Simulation summary

tetragonal ordered Mg2.5Zn0.5Rh2 (P4/mmm) | DFT (r2SCAN) | E_above_hull 51 meV/atom | cohesive energy 3.60 eV/atom | total DOS at the Fermi energy 0.39 per eV per atom | bare Sommerfeld coefficient 4.55 mJ/(mol K²) | theoretical density 6.56 g/cm3
Mn2Co3Ge (Cmmm) | DFT (r2SCAN) | E_above_hull 59 meV/atom | cohesive energy 4.27 eV/atom | total DOS at the Fermi energy 0.52 per eV per atom | bare Sommerfeld coefficient 7.38 mJ/(mol K²) | theoretical density 8.55 g/cm3
SrRhPF (P4/nmm) | DFT (r2SCAN) | E_above_hull 7 meV/atom | cohesive energy 5.15 eV/atom | total DOS at the Fermi energy 0.31 per eV per atom | bare Sommerfeld coefficient 2.88 mJ/(mol K²) | theoretical density 5.70 g/cm3
hexagonal ZrTiAsP (P63mc) | DFT (r2SCAN) | E_above_hull 13 meV/atom | cohesive energy 5.51 eV/atom | total DOS at the Fermi energy 0.32 per eV per atom | bare Sommerfeld coefficient 3.00 mJ/(mol K²) | theoretical density 5.70 g/cm3
Mg4Sn (Imma) | DFT (r2SCAN) | E_above_hull 132 meV/atom | cohesive energy 2.04 eV/atom | total DOS at the Fermi energy 0.36 per eV per atom | bare Sommerfeld coefficient 4.20 mJ/(mol K²) | theoretical density 3.18 g/cm3 | DFT+SOC formation energy -0.023 eV/atom
TiPd2Au2 (C2/m) | DFT (r2SCAN) | E_above_hull 0.0 meV/atom | cohesive energy 4.42 eV/atom | total DOS at the Fermi energy 0.52 per eV per atom | bare Sommerfeld coefficient 6.15 mJ/(mol K²) | theoretical density 13.7 g/cm3 | DFT+SOC formation energy -0.487 eV/atom
tetragonal ordered Zr3In0.5Ga0.5 (P4/mmm) | DFT (r2SCAN) | E_above_hull 25 meV/atom | cohesive energy 5.24 eV/atom | total DOS at the Fermi energy 0.68 per eV per atom | bare Sommerfeld coefficient 6.44 mJ/(mol K²) | theoretical density 7.10 g/cm3
orthorhombic La6IrAg5 (Cmmm) | DFT (r2SCAN) | E_above_hull 24 meV/atom | cohesive energy 4.11 eV/atom | total DOS at the Fermi energy 0.87 per eV per atom | bare Sommerfeld coefficient 24.6 mJ/(mol K²) | theoretical density 8.08 g/cm3 | DFT+SOC formation energy -0.358 eV/atom
Y6Ru5Zn (Immm) | DFT (r2SCAN) | E_above_hull 5 meV/atom | cohesive energy 5.15 eV/atom | total DOS at the Fermi energy 0.49 per eV per atom | bare Sommerfeld coefficient 13.8 mJ/(mol K²) | theoretical density 7.66 g/cm3
tetragonal V5W2Mo (I4/mmm) | DFT (r2SCAN) | E_above_hull 10 meV/atom | cohesive energy 5.69 eV/atom | total DOS at the Fermi energy 1.06 per eV per atom | bare Sommerfeld coefficient 20.00 mJ/(mol K²) | theoretical density 10.55 g/cm3 | DFT+SOC formation energy -0.068 eV/atom
tetragonal YAgAu (P4/mmm) | DFT (r2SCAN) | E_above_hull 17 meV/atom | cohesive energy 4.10 eV/atom | total DOS at the Fermi energy 0.37 per eV per atom | bare Sommerfeld coefficient 2.64 mJ/(mol K²) | theoretical density 10.37 g/cm3 | DFT+SOC formation energy -0.642 eV/atom
Sc4AuC3 (P63/mmc) | DFT (r2SCAN) | E_above_hull 99 meV/atom | cohesive energy 5.87 eV/atom | total DOS at the Fermi energy 0.31 per eV per atom | bare Sommerfeld coefficient 5.84 mJ/(mol K²) | theoretical density 5.76 g/cm3 | DFT+SOC formation energy -0.562 eV/atom
orthorhombic Sc4IrTe (Pnma) | DFT (r2SCAN) | E_above_hull 2 meV/atom | cohesive energy 5.17 eV/atom | total DOS at the Fermi energy 0.72 per eV per atom | bare Sommerfeld coefficient 10.26 mJ/(mol K²) | theoretical density 6.36 g/cm3 | DFT+SOC formation energy -0.912 eV/atom
tetragonal SrMg2Au4 (I4/mmm) | DFT (r2SCAN) | E_above_hull 22 meV/atom | cohesive energy 3.37 eV/atom | total DOS at the Fermi energy 0.22 per eV per atom | bare Sommerfeld coefficient 3.57 mJ/(mol K²) | theoretical density 10.69 g/cm3 | DFT+SOC formation energy -0.667 eV/atom
rhombohedral Ti3RuSe6 (R-3) | DFT (r2SCAN) | E_above_hull 34 meV/atom | cohesive energy 4.68 eV/atom | total DOS at the Fermi energy 0.53 per eV per atom | bare Sommerfeld coefficient 12.5 mJ/(mol K²) | theoretical density 6.07 g/cm3
orthorhombic LaMg4Cu (Pmma) | DFT (r2SCAN) | E_above_hull 16 meV/atom | cohesive energy 2.57 eV/atom | total DOS at the Fermi energy 0.56 per eV per atom | bare Sommerfeld coefficient 7.92 mJ/(mol K²) | theoretical density 3.54 g/cm3